Task: estimate the r2SCAN+rVV10 with HSE06 band edges result for MoSe$_{2}$/HfS$_{3}$ bilayer (remark: this method failed a lab check: barrier for holes).
Answer: hole barrier from the lower sheet into the upper -0.925 eV

Q: What does DFT (r2SCAN) give for PdPt$_{14}$Sn intermetallic (Amm2)?
A: The electrons per atom (filled shells, Sn 5p) is 2.6 and the band centre from the Fermi level (filled shells, Sn 5p) is -5.22 eV.

Task: estimate the DFT (r2SCAN) result for AgCuPu$_{2}$O$_{8}$ (silver copper plutonium oxide) (P-1).
Answer: hole mass (at 15° from the normal to the ac plane) 3.3 m_e, hole mass (at 18° from the normal to the bc plane) 4.7 m_e and hole mass (at 18° from [111]) 10 m_e

Q: What does r2SCAN+SOC give for p-type conduction in baddeleyite TiO$_{2}$?
A: The Seebeck coefficient at 300 K (doping 1e+18 per cm³) is 652 μV/K, the Seebeck coefficient at 300 K (doping 1e+19 per cm³) is 455 μV/K, the Seebeck coefficient at 300 K (doping 1e+20 per cm³) is 271 μV/K and the Seebeck coefficient at 300 K (doping 1e+21 per cm³) is 120 μV/K.

Q: What does r2SCAN+rVV10 give for orthorhombic YGe(010)/AlB2-type YSi$_{2}$(10-11)?
A: The work of separation is 1.73 J/m², the shortest distance across is 2.50 Å and the contact potential is -1.45 eV.

Task: estimate the DFT (r2SCAN) result for the neutral point defect V$_{\mathrm{Ti}}$ in HoTiGe (holmium titanium germanide) (P4/nmm) (titanium-rich environment).
Answer: formation energy 2.49 eV

Experimentally, HfTiO4 (orthorhombic, Pbcn) has an optical gap of 3.42 eV (nanostructure, nanocrystalline sputtered film, allowed indirect transition, optical transmission).
Task: estimate the hybrid DFT (HSE06) result for HfTiO$_{4}$ (hafnium titanium oxide) (P2$_{1}$2$_{1}$2).
Answer: theoretical least direct gap 4.37 eV and theoretical band gap with spin-orbit coupling 4.37 eV

Task: estimate the hybrid DFT (HSE06) result for Cu$_{5}$Zn$_{4}$In intermetallic (P4/mmm) (+0.8% [110] uniaxial strain).
Answer: theoretical band gap 0.00 eV